When La4ZnAg5 (Amm2) is calculated with GGA-PBEsol, the near-Fermi-level density of states (DOS, window half-width ≈ 0.2 eV) is 0.784 states/eV per atom, the polycrystalline shear modulus in the Voigt-Reuss-Hill approximation is 18.88 GPa, the VRH Young's modulus is 50.78 GPa, the Voigt-Reuss-Hill Poisson ratio ν_VRH is 0.345, the polycrystalline longitudinal elastic wave velocity v_l is 3.186 km/s and the v_t (polycrystal) is 1.551 km/s.

We ran SCAN on MgAgAl₄ (C2/m) and found that its near-Fermi-level density of states (DOS, window half-width ≈ 0.2 eV) is 0.356 states/eV per atom.

We ran GGA-PBEsol on Zr₂AlC MAX phase (P6₃/mmc) and found that its near-Fermi-level density of states (DOS, window half-width ≈ 0.2 eV) is 0.333 states/eV per atom.

When Ge₇C (Amm2) (under biaxial strain of +0.8% in the (001) plane) is calculated with HSE12, the near-Fermi-level density of states (DOS, window half-width ≈ 0.2 eV) is 0.044 states/eV per atom, the E_strained − E_unstrained is 1.295 meV per atom and the average in-plane stress (tensile positive) is 1.272 GPa.

We ran GGA-PBEsol on Pt₄BP (P4/mmm) and found that its near-Fermi-level density of states (DOS, window half-width ≈ 0.2 eV) is 0.282 states/eV per atom, its directionally averaged bare plasma frequency is 5.711 eV, its ω_p (basal plane) is 5.055 eV, its intraband plasma frequency ω_p (E ∥ c) is 6.837 eV, its ρ_0λ averaged over transport directions is 12.09 10⁻¹⁶ Ω m² and its bulk resistivity × MFP, basal plane is 17.02 10⁻¹⁶ Ω m².

When TiCoPtZn (F4̄3m) is calculated with DFT-LDA (remark: not the ground state), the near-Fermi-level density of states (DOS, window half-width ≈ 0.2 eV) is 0.715 states/eV per atom, the avg. Fermi velocity v_F is 2.857 10⁵ m/s, the near-E_F spin polarization is 4.59 % and the maximum spin magnetic moment on a single atom is 0.560 μ_B.

When Mn₃Pt (P6₃/mmc) is calculated with r²SCAN (remark: doubtful: a missing or small moment may come from starting with too little spin, or none), the near-Fermi-level density of states (DOS, window half-width ≈ 0.2 eV) is 0.476 states/eV per atom.

We ran r2SCAN+SOC on Cu₃Ir₄Sn₂ (P3̄m1) and found that its near-Fermi-level density of states (DOS, window half-width ≈ 0.2 eV) is 0.557 states/eV per atom.